Calculated properties

Within hybrid DFT (HSE06), Hg vacancy in MgHg2S3 (space group Cmc21) (remark: further charges may be stable) is found to have an E_c − ε(4+/2+) of 1.54 eV, an ε(2+/2-) − E_v of 0.92 eV and an E_c − ε(2+/2-) of 0.83 eV.
Within r²SCAN with HSE06 band edges, a tantalum substitutional on titanium (TaTi) in hexagonal BaTiO₃ (space group P6₃/mmc) (site 2a at 0 0 0) (remark: further charges may be stable; The perfect crystal gains by a distortion that a defect or a carrier set off in another calculation, so it is probably unstable at 0 K, and these numbers are for the undistorted form) is found to have an E_c − ε(+/0) of 0.00 eV.
A hafnium vacancy (VHf) in monoclinic Hf2 S6 Te1 (space group C2/m) was studied in hybrid DFT (HSE06), where its E_c − ε(4+/0) equals 1.10 eV, its ε(0/4-) − E_v equals 1.36 eV and its E_c − ε(0/4-) equals 0.39 eV.
In the lab, GaN (P63mc) shows a defect level below the conduction band of 0.4 eV (for C, donor, tentatively C on Ga site). Within hybrid DFT (HSE06), a carbon substitutional on gallium (CGa) in wurtzite GaN (remark: further charges may be stable) is found to have an E_c − ε(+/0) of 0.03 eV.
Within r²SCAN with HSE06 band edges, interstitial O in CaSeO4 (space group I41/a) is found to have an E_c − ε(2+/+) of 4.40 eV, an ε(+/0) − E_v of 1.80 eV, an E_c − ε(+/0) of 3.98 eV, an ε(0/2-) − E_v of 3.70 eV and an E_c − ε(0/2-) of 2.08 eV.
Within r²SCAN with HSE06 band edges, an iron substitutional on magnesium (FeMg) in ilmenite-type MgGeO₃ (space group R-3) is found to have an E_c − ε(3+/2+) of 5.14 eV, an ε(2+/+) − E_v of 0.93 eV, an E_c − ε(2+/+) of 5.01 eV, an ε(+/0) − E_v of 3.48 eV and an E_c − ε(+/0) of 2.45 eV.